Simulation summary

compound, symmetry, method, remark, result
cubic Sc3CdO, "Pm-3m, No. 221", r²SCAN, -, unit cell volume 86.65 Å³; number of atoms in the cell 5
tetragonal CaNiO, "P42/mmc, No. 131", GGA-PBEsol, -, volume of the conventional unit cell 84.45 Å³; number of atoms in the cell 6
hexagonal manganese diboride, "P6/mmm, No. 191", GGA-PBE, not the ground state, conventional cell volume 22.64 Å³; number of atoms in the cell 3; volume per atom 7.548 Å³
tetragonal Mg2SSe, "P-4m2, No. 115", PET-OMat-S (machine-learned potential), -, unit cell volume 99.89 Å³; number of formula units Z 1; volume per atom 24.97 Å³
tetragonal LaCuSbO, "P4/nmm, No. 129", GGA-PBE, -, unit-cell volume 166.9 Å³; number of atoms in the cell 8
hexagonal NaNbB4, "P6/mmm, No. 191", r²SCAN, -, unit cell volume 61.86 Å³; number of formula units Z 1; volume per atom 10.31 Å³
tetragonal AgTmS2, "I41md, No. 109", r2SCAN+rVV10, -, unit cell volume 335.2 Å³; number of atoms in the cell 16; volume per atom 20.95 Å³
tetragonal Co2NiCu, "P4mm, No. 99", EAM (force field), -, volume of the conventional unit cell (4 atoms) 44.99 Å³; volume per atom 11.25 Å³
monoclinic In3Al2P3Sb2, "Cm, No. 8", GGA-PBEsol, -, unit cell volume 535.9 Å³; number of formula units Z 2
cubic YPtSn, "F-43m, No. 216", r²SCAN, -, conventional cell volume 289.9 Å³; number of formula units Z 4
trigonal Y2Pt3PdSi2, "P3m1, No. 156", AM05, -, unit cell volume (Z = 1) 140.7 Å³
monoclinic LiNi2TeO6, "Pc, No. 7", r²SCAN, -, unit cell volume (20 atoms) 203.0 Å³
rhombohedral barium tin tetrafluoride, "R-3m, No. 166", GGA-PBEsol, -, "unit-cell volume (hexagonal axes, Z = 3) 320.4 Å³"
tetragonal K2HgO2, "I4/mmm, No. 139", PET-OMat-S (machine-learned potential), -, volume of the unit cell 226.2 Å³; number of atoms in the cell 10; volume per atom 22.62 Å³
tetragonal ZrAgGa2, "P4/mmm, No. 123", GGA-PBEsol, -, cell volume (Z = 1) 68.35 Å³; volume per atom 17.09 Å³
rock-salt cerium monoxide, -, GGA-PBEsol, -, unit cell volume 118.6 Å³; number of atoms in the cell 8